GGA-PBEsol gives monoclinic IrPt2Al4 (C2/m, monoclinic) a unit cell volume of 211.1 Å³, a number of atoms in the cell of 14 and a volume per atom of 15.08 Å³. GGA-PBE predicts that cubic CuIn2O4 (Fd-3m, cubic) has a unit cell volume of 739.1 Å³ and a number of formula units Z of 8. SevenNet-l3i5 (machine-learned potential) predicts that tetragonal AgBS2 (I-42d, tetragonal) has a conventional cell volume (Z = 4) of 261.7 Å³. DFT-LDA predicts that tetragonal CuBr2 (P4/mmm, tetragonal) has a volume of the conventional unit cell (Z = 1) of 82.18 Å³.